formula  symmetry  method  result
Ga4CuPdMg2  #38  DFT-r2SCAN  Pd-site Vzz 2.61 ×10²¹ V/m²; EFG asymmetry parameter η at the Pd site 0.58; magnitude of the Pd quadrupole coupling constant 41.6 MHz; highest pure quadrupole resonance frequency of palladium 11.8 MHz; Cu-site Vzz 1.28 ×10²¹ V/m²; EFG asymmetry parameter η at the Cu site 0.97
Mg3MnTa2N6  C2/m  DFT-r2SCAN  Mn-site Vzz 2.72 ×10²¹ V/m²; EFG asymmetry parameter η at the Mn site 0.83; magnitude of the Mn quadrupole coupling constant 21.7 MHz; highest pure quadrupole resonance frequency of manganese 5.91 MHz; Ta-site Vzz 4.60 ×10²¹ V/m²; EFG asymmetry parameter η at the Ta site 0.57
Ca3Pm2UN6  C2/m  DFT-r2SCAN  U-site Vzz 6.03 ×10²¹ V/m²; EFG asymmetry parameter η at the U site 0.49
Pa2CrZnO8  #12  DFT-r2SCAN  Zn-site Vzz -14.2 ×10²¹ V/m²; EFG asymmetry parameter η at the Zn site 0.47; magnitude of the Zn quadrupole coupling constant 41.8 MHz; highest pure quadrupole resonance frequency of zinc 12.0 MHz; Cr-site Vzz 9.36 ×10²¹ V/m²; EFG asymmetry parameter η at the Cr site 0.54
CsFeS2O8  #164  r2SCAN+U  S-site Vzz -3.32 ×10²¹ V/m²; EFG asymmetry parameter η at the S site 0.01; magnitude of the S quadrupole coupling constant 5.57 MHz; highest pure quadrupole resonance frequency of sulfur 2.78 MHz
Ga4AuBa2Ge3  #115  DFT-r2SCAN  Ba-site Vzz -2.80 ×10²¹ V/m²; EFG asymmetry parameter η at the Ba site 0.50; magnitude of the Ba quadrupole coupling constant 16.0 MHz; highest pure quadrupole resonance frequency of barium 8.31 MHz
CuAgSb2Se4  #5  r2SCAN+rVV10  Sb-site Vzz -12.4 ×10²¹ V/m²; EFG asymmetry parameter η at the Sb site 0.62; magnitude of the Sb quadrupole coupling constant 163 MHz; highest pure quadrupole resonance frequency of antimony 45.9 MHz
Pd2AgF6  #12  DFT-r2SCAN  Ag-site Vzz -4.69 ×10²¹ V/m²; EFG asymmetry parameter η at the Ag site 0.09